BiPm2K3Se6 [No. 12] by r2SCAN+rVV10 => unit cell volume 720.2 Å³, number of atoms in the cell 24
SnTiZr2O8 [No. 51] by MACE-MPA-0 (machine-learned potential) => unit cell volume 300.9 Å³, number of atoms in the cell 24, volume per atom 12.54 Å³
monoclinic lithium carbonate by r2SCAN+D4 => unit cell volume 228.5 Å³, number of formula units Z 4
SnAuSr [No. 194] by WC (remark: doubtful: it relaxed to a cell whose proportions differ from the given one's by over 8%) => unit cell volume 158.3 Å³, number of atoms in the cell 6, volume per atom 26.39 Å³
CdBePo2 [No. 122] by r2SCAN+rVV10 => unit cell volume 489.3 Å³, number of atoms in the cell 16
Ga3Co2Ti3 [No. 189] by DFT (PBEsol) => unit cell volume 111.5 Å³, number of atoms in the cell 8
Sn3ZnO4 [No. 99] by PET-OMAD-S+D3(BJ) (machine-learned potential) => unit cell volume 126.1 Å³, number of formula units Z 1, volume per atom 15.76 Å³
Heusler AlTaNi2 by DFT (r2SCAN) => unit cell volume 208.6 Å³, number of atoms in the cell 16, volume per atom 13.04 Å³
CdIn2Se2Te2 [C2] by DFT (LDA) => unit cell volume 420.7 Å³, number of atoms in the cell 14, volume per atom 30.05 Å³
MoLiN2 [No. 160] by DFT (r2SCAN) => unit cell volume (hexagonal axes) 115.4 Å³, number of atoms in the cell 12, volume per atom 9.620 Å³
Sn4S2SeTe [No. 12] by DFT (r2SCAN) => unit cell volume 432.5 Å³, number of atoms in the cell 16
Ag2Pt6LuNaB2 [No. 191] by DFT (r2SCAN) => unit cell volume 197.8 Å³, number of formula units Z 1
Ga2In2CdZnSe4Te4 [No. 5] by DFT (r2SCAN) => unit cell volume 852.4 Å³, number of formula units Z 2
Sc3LaS4 [No. 221] by MACE-MPA-0 (machine-learned potential) => unit cell volume 162.1 Å³, number of atoms in the cell 8
SbS [No. 15] by DFT (PBEsol) => unit cell volume 881.9 Å³, number of formula units Z 16
Hf3MoN6 [Pna21] by DFT (r2SCAN) => unit cell volume (Z = 4) 519.6 Å³
CdSiAs2 [Ama2] by MACE-MPA-0 (machine-learned potential) => unit cell volume (Z = 8) 817.3 Å³
Ni4GeSi3 [No. 38] by GFN1-xTB (tight binding) => unit cell volume 214.2 Å³, number of atoms in the cell 16
hcp silver [No. 194] by DFT (PBEsol) => unit cell volume (2 atoms) 33.45 Å³
AlInO [No. 11] by DFT (r2SCAN) => unit cell volume (Z = 24) 1178 Å³
Al4InP3N2 [No. 160] by PET-OMAD-S (machine-learned potential) => unit cell volume (hexagonal axes, 30 atoms) 508.4 Å³, volume per atom 16.95 Å³
RhCo [C2/m] by MACE-MPA-0 (machine-learned potential) => unit cell volume (8 atoms) 102.0 Å³
Al5P2As3 [No. 44] by PET-MAD-S 1.6 (machine-learned potential) => unit cell volume (20 atoms) 438.6 Å³
CuYO3 [No. 57] by r2SCAN+U => unit cell volume 241.6 Å³, number of atoms in the cell 20
Nb2PdTe6 [C2/m] by r2SCAN+rVV10 => unit cell volume (18 atoms) 491.6 Å³
SnGeSSe [No. 31] by DFT (LDA) => unit cell volume 178.4 Å³, number of atoms in the cell 8
K2AgRhH6 [P-3m1] by WC => unit cell volume 147.3 Å³, number of atoms in the cell 10
hexagonal pentatitanium trisilicide by PBE0 => unit cell volume (16 atoms) 241.8 Å³
AlIn2P2As [No. 119] by MACE-MPA-0 (machine-learned potential) => unit cell volume (Z = 2) 303.8 Å³
AcCu2NaF8 [No. 97] by DFT (r2SCAN) => unit cell volume 333.8 Å³, number of formula units Z 2
Ag2KI3 [No. 63] by SevenNet-0 (machine-learned potential) => unit cell volume (Z = 4) 956.5 Å³
Ta3S4 [No. 12] by PET-OMat-S (machine-learned potential) => unit cell volume 245.6 Å³, number of formula units Z 2